1. La3Zn2Si4 (C2/m): r²SCAN permittivity at 633 nm (ε1) -0.22, permittivity at 633 nm (ε2) 16
2. Ni3AgZn4 (R-3m): r²SCAN permittivity at 633 nm (ε1) -6.2, permittivity at 633 nm (ε2) 10